[r2SCAN] TiV2P (Cmcm): distance to the convex hull = 50 meV atom⁻¹, atomization energy per atom = 5.19 eV/atom, density of states at the Fermi level = 0.51 per eV per atom, bare linear specific-heat coefficient γ_b = 4.84 mJ/(mol K²), mass per unit volume = 5.48 g/cm3
[r2SCAN] Cr32N3 (P2/m, #10): distance to the convex hull = 87 meV atom⁻¹, atomization energy per atom = 3.66 eV/atom, density of states at the Fermi level = 0.37 per eV per atom, bare linear specific-heat coefficient γ_b = 30.4 mJ/(mol K²), mass per unit volume = 6.54 g/cm3
[r2SCAN] Pt3Sc2 (Fdd2, #43): distance to the convex hull = 70 meV atom⁻¹, atomization energy per atom = 6.21 eV/atom, density of states at the Fermi level = 0.38 per eV per atom, bare linear specific-heat coefficient γ_b = 4.45 mJ/(mol K²), mass per unit volume = 12.88 g/cm3, ΔH_f (incl. SOC) = -1.153 eV/atom
[r2SCAN] ZrPtAu (Cmcm): distance to the convex hull = 0.0 meV atom⁻¹, atomization energy per atom = 5.91 eV/atom, density of states at the Fermi level = 0.33 per eV per atom, bare linear specific-heat coefficient γ_b = 2.31 mJ/(mol K²), mass per unit volume = 14.82 g/cm3, ΔH_f (incl. SOC) = -0.970 eV/atom
[r2SCAN] Pt2RuY3 (P4/mmm, #123): distance to the convex hull = 30 meV atom⁻¹, atomization energy per atom = 5.99 eV/atom, density of states at the Fermi level = 0.41 per eV per atom, bare linear specific-heat coefficient γ_b = 5.76 mJ/(mol K²), mass per unit volume = 10.21 g/cm3, ΔH_f (incl. SOC) = -0.960 eV/atom
[r2SCAN] Ni3Pd2Ga8 (Cmmm): distance to the convex hull = 63 meV atom⁻¹, atomization energy per atom = 3.84 eV/atom, density of states at the Fermi level = 0.35 per eV per atom, bare linear specific-heat coefficient γ_b = 10.8 mJ/(mol K²), mass per unit volume = 8.07 g/cm3
[r2SCAN] BaMg3Au2 (P6/mmm): distance to the convex hull = 19 meV atom⁻¹, atomization energy per atom = 2.89 eV/atom, density of states at the Fermi level = 0.47 per eV per atom, bare linear specific-heat coefficient γ_b = 6.60 mJ/(mol K²), mass per unit volume = 6.85 g/cm3, ΔH_f (incl. SOC) = -0.562 eV/atom
[r2SCAN] AlAuCuPd (F-43m, #216): distance to the convex hull = 38 meV atom⁻¹, atomization energy per atom = 4.20 eV/atom, density of states at the Fermi level = 0.31 per eV per atom, bare linear specific-heat coefficient γ_b = 2.88 mJ/(mol K²), mass per unit volume = 11.43 g/cm3, ΔH_f (incl. SOC) = -0.463 eV/atom
[r2SCAN] ZnRu2P (Cmcm, #63): distance to the convex hull = 0.0 meV atom⁻¹, atomization energy per atom = 4.80 eV/atom, density of states at the Fermi level = 0.44 per eV per atom, bare linear specific-heat coefficient γ_b = 4.12 mJ/(mol K²), mass per unit volume = 9.18 g/cm3
[r2SCAN] Au5Sr2Si3 (Ibam, #72): distance to the convex hull = 32 meV atom⁻¹, atomization energy per atom = 4.01 eV/atom, density of states at the Fermi level = 0.34 per eV per atom, bare linear specific-heat coefficient γ_b = 8.0 mJ/(mol K²), mass per unit volume = 9.99 g/cm3, ΔH_f (incl. SOC) = -0.559 eV/atom
[r2SCAN+rVV10] Na3InBi2 (P21/c): distance to the convex hull = 0.0 meV atom⁻¹, atomization energy per atom = 2.28 eV/atom, density of states at the Fermi level = 0.003 per eV per atom, bare linear specific-heat coefficient γ_b = 0.036 mJ/(mol K²), mass per unit volume = 5.61 g/cm3, ΔH_f (incl. SOC) = -0.420 eV/atom
[r2SCAN] Ga2Pd2SrBa (P-3m1, #164): distance to the convex hull = 55 meV atom⁻¹, atomization energy per atom = 3.61 eV/atom, density of states at the Fermi level = 0.64 per eV per atom, bare linear specific-heat coefficient γ_b = 9.06 mJ/(mol K²), mass per unit volume = 6.19 g/cm3
[r2SCAN] ZnAu4Ba2Ge3 (P-4m2, #115): distance to the convex hull = 13 meV atom⁻¹, atomization energy per atom = 3.63 eV/atom, density of states at the Fermi level = 0.39 per eV per atom, bare linear specific-heat coefficient γ_b = 9.2 mJ/(mol K²), mass per unit volume = 9.88 g/cm3, ΔH_f (incl. SOC) = -0.559 eV/atom
[r2SCAN] AlPd3Mn2 (P2/m, #10): distance to the convex hull = 16 meV atom⁻¹, atomization energy per atom = 4.38 eV/atom, density of states at the Fermi level = 0.33 per eV per atom, bare linear specific-heat coefficient γ_b = 4.62 mJ/(mol K²), mass per unit volume = 8.67 g/cm3
[r2SCAN] Zn4PtPd2 (Cmmm, #65): distance to the convex hull = 55 meV atom⁻¹, atomization energy per atom = 3.33 eV/atom, density of states at the Fermi level = 0.28 per eV per atom, bare linear specific-heat coefficient γ_b = 4.62 mJ/(mol K²), mass per unit volume = 10.39 g/cm3, ΔH_f (incl. SOC) = -0.492 eV/atom
[r2SCAN] TcMgSr2O6 (Fm-3m, #225): distance to the convex hull = 0.0 meV atom⁻¹, atomization energy per atom = 5.47 eV/atom, density of states at the Fermi level = 0.35 per eV per atom, bare linear specific-heat coefficient γ_b = 8.2 mJ/(mol K²), mass per unit volume = 5.38 g/cm3